DFT results

## I6KNp (space group C2/m)
r²SCAN+rVV10 results
largest spin magnetic moment in an atom-centered sphere: 2.84 Bohr magnetons

## CrMn2Si6 (space group C222)
r2SCAN meta-GGA results
largest spin magnetic moment in an atom-centered sphere: 1.47 Bohr magnetons

## FeMo3Nb6 (space group P2_1/m)
r2SCAN meta-GGA results
largest spin magnetic moment in an atom-centered sphere: 2.22 Bohr magnetons

## Ba3N3Os (space group P6_3/m)
r2SCAN meta-GGA results
largest spin magnetic moment in an atom-centered sphere: 0.50 Bohr magnetons

## Cs2PaSe4Y (space group P2/m)
r²SCAN+rVV10 results
largest spin magnetic moment in an atom-centered sphere: 1.35 Bohr magnetons

## CrMoO6Si (space group P4_2nm)
r²SCAN+U results
largest spin magnetic moment in an atom-centered sphere: 2.37 Bohr magnetons
average spin splitting in the highest 1 eV of occupied states: 0.046 eV
splitting between spin-up and spin-down bands averaged over the bottom 1 eV of empty states: 0.044 eV
energy of the lowest competing magnetic order relative to the lowest altermagnetic order: 9.5 meV per magnetic atom

## CoCuHfZr (space group Amm2)
r2SCAN meta-GGA results
largest spin magnetic moment in an atom-centered sphere: 1.05 Bohr magnetons

## FeSnF6 (space group C2/m)
r²SCAN+U results
largest spin magnetic moment in an atom-centered sphere: 3.47 Bohr magnetons

## As2Co4Hf (space group P4_2/mnm)
r2SCAN meta-GGA results
largest spin magnetic moment in an atom-centered sphere: 1.55 Bohr magnetons
energy of the lowest competing magnetic order relative to the lowest altermagnetic order: -32 meV per magnetic atom

## RbCuMgF6 (space group Imma)
r2SCAN meta-GGA results
largest spin magnetic moment in an atom-centered sphere: 1.20 Bohr magnetons
average spin splitting in the highest 1 eV of occupied states: 0.015 eV
splitting between spin-up and spin-down bands averaged over the bottom 1 eV of empty states: 0.003 eV
energy of the lowest competing magnetic order relative to the lowest altermagnetic order: 1.5 meV per magnetic atom

## Ag2LaO2PuTe2 (space group P4mm)
r2SCAN meta-GGA results
largest spin magnetic moment in an atom-centered sphere: 4.38 Bohr magnetons